Calculated properties

formula & symmetry & theory & result \\
\hline
NaY12Zr2MoO24 & R-3 & r2SCAN & volume of the conventional unit cell (hexagonal axes) 1739 Å³; number of formula units Z 3 \\
Mn$_{3}$Fe$_{2}$Co$_{6}$Ge (manganese iron cobalt germanide) & Imm2 & PBEsol & unit cell volume 268.8 Å³; number of atoms in the cell 24 \\
SrScO$_{2}$ (strontium scandium oxide) & P4/mmm & r2SCAN & volume of the unit cell (8 atoms) 136.8 Å³ \\
BiCd$_{2}$BF$_{4}$ & I-42d & HSE06 & cell volume V 839.4 Å³; number of atoms in the cell 32 \\
Ag$_{2}$MgI$_{4}$ (silver magnesium iodide) & Cmmm & r2SCAN & unit cell volume (14 atoms) 452.0 Å³; volume per atom 32.28 Å³ \\
TaNiAl2 & I4/mmm & SevenNet-l3i5 (machine-learned potential) & conventional cell volume 120.8 Å³; number of atoms in the cell 8; volume per atom 15.10 Å³ \\
Ca-Ag-Au compound Ca$_{3}$Ag$_{2}$Au$_{4}$ & C2/m & r2SCAN & conventional cell volume (Z = 2) 409.0 Å³ \\
Mg$_{2}$V$_{4}$B$_{9}$ (magnesium vanadium boride) & P-3m1 & r2SCAN & volume of the unit cell 276.3 Å³; number of formula units Z 2 \\